| Formula | Space group | System | Method | Remark | Result |
|---|---|---|---|---|---|
| Y2CuGe3 | Pmm2 | - | r2SCAN | - | resistivity times mean free path along worst axis 24.2 ×10⁻¹⁶ Ω m² |
| Ag4AuZn5 | P4/mmm, tetragonal | - | r2SCAN | - | interband ε2 (3 eV) 10; interband ε2 (5 eV) 3.1 |
| ZrTiCSb | P-3m1, trigonal | - | r2SCAN | - | shear modulus 50.2 GPa; Young's modulus 135 GPa; Poisson ratio 0.34; density 6.88 g/cm³; hydrostatic bulk modulus 141 GPa; universal anisotropy index 2.6 |
| PdAu2Zn | I4/mmm, tetragonal | - | r2SCAN | - | bulk modulus 149 GPa |
| MnGa2S4 | P-42m, tetragonal | T = 600 K | r2SCAN | - | cubic forces at classical thermal displacements percent of harmonic 26; four phonon percent of heat carrying phonons scattering 17; tunnelling percent of conductivity 2 |
| In4NP3 | Pmm2 | - | r2SCAN | without LO-TO splitting | top optical phonon 491 cm⁻¹ |
| Y2Ge3 | Immm, orthorhombic | - | r2SCAN | - | computed band gap 0.00 eV |
| La3Ni2Ge3 | Cmcm, orthorhombic | - | r2SCAN | - | resistivity times mean free path along worst axis 78.2 ×10⁻¹⁶ Ω m² |